First-principles data

Within DFT (PBEsol), B2 FeCo in Pm-3m is found to have a total spin moment per formula unit of 4.45 μB. Within HSE06 hybrid DFT, ilmenite-type MgGeO$_3$ is found to have a magnetic moment of 0.00 μB/formula unit. CsAsO$_3$ in Pbcm was studied in r2SCAN meta-GGA, where its net moment equals 0.00 μB per formula unit. Within r2SCAN meta-GGA, Sc2Mo3Mn4Al3C6 in P-62m is found to have a net moment of 0.00 μB per formula unit. Within r2SCANh, CaZn$_3$S$_4$ in P$\bar{4}$3m is found to have a total spin moment per formula unit of 0.00 μB. Within r2SCAN meta-GGA, Li$_3$Ba$_4$RhP$_2$ in R3m is found to have a magnetic moment of 0.00 μB/formula unit. Within r2SCAN meta-GGA, monoclinic CuF$_2$ in P2$_1$/c is found to have a total magnetic moment of 0.00 μB/formula unit. Ni$_3$Pd$_2$Pt$_3$ in Pmmm was studied in r2SCAN meta-GGA, where its total spin moment equals 4.44 μB/formula unit. Within r2SCAN+rVV10, Pt(SO4)2 in P21/c is found to have a total magnetic moment of 1.00 μB per formula unit. Na$_3$Fe$_2$N$_4$ in Pnma was studied in r2SCAN meta-GGA, where its net magnetic moment equals 0.00 μB/formula unit. Cu$_3$Tl$_2$In$_2$Ga$_8$ in I4/mmm was studied in DFT (PBEsol), where its net magnetic moment equals 0.00 μB/formula unit. Gd$_4$BiSbS$_4$ in P4/mmm was studied in HISS (remark: another spin order may be lower), where its total spin moment equals 27.74 μB/formula unit.